{"compound": "Hf₂Zr₃Ni₂", "space_group": "C2/m", "method": "r2SCAN meta-GGA", "Zr–Ni nearest-neighbor distance [Å]": 2.57, "Hf–Ni nearest-neighbor distance [Å]": 2.64}
{"compound": "trigonal Li₂ZrF₆", "method": "r2SCAN meta-GGA", "Li–F nearest-neighbor distance [Å]": 2.01, "Zr–F nearest-neighbor distance [Å]": 2.02}
{"compound": "Na₂Al₂TeS₃", "space_group": "C2", "method": "r²SCAN+rVV10", "Al–S nearest-neighbor distance [Å]": 2.25, "Al–Te nearest-neighbor distance [Å]": 2.61, "Na–S nearest-neighbor distance [Å]": 2.75}
{"compound": "CuInHfSe3", "space_group": "P21/m", "method": "r2SCAN meta-GGA", "Cu–Se nearest-neighbor distance [Å]": 2.43, "Hf–Se nearest-neighbor distance [Å]": 2.61, "In–Se nearest-neighbor distance [Å]": 3.28}